Calculated properties

Within HSE12s, Al5Pt2Ti [P2/m] is found to have a unit-cell volume of 120.3 Å³ and a number of formula units Z of 1.
AsGaIn3N3 [P3m1] was studied in DFT-PBEsol, where its unit-cell volume (8 atoms) equals 135.8 Å³ and its volume per atom equals 16.97 Å³.
Within HISS, Ni8W [I4/mmm] is found to have a unit-cell volume (Z = 2) of 193.7 Å³.
ZrPtGe [P42/mmc] was studied in PET-MAD-S 1.6 (machine-learned potential), where its unit-cell volume (Z = 2) equals 121.1 Å³ and its volume per atom equals 20.18 Å³.